DFT results

P3N3Cl3F3 (Cmc21) / r²SCAN+SOC / magnitude of the valence-band spin splitting: 0.00 meV / conduction-band spin splitting: 0.00 meV
Rb3La2AcSe6 (C2/m) / r²SCAN+SOC / magnitude of the valence-band spin splitting: 0.00 meV / spin-splitting coefficient αVB: 0.00 eV Å / conduction-band spin splitting: 0.00 meV / spin-splitting parameter α of the conduction band: 0.00 eV Å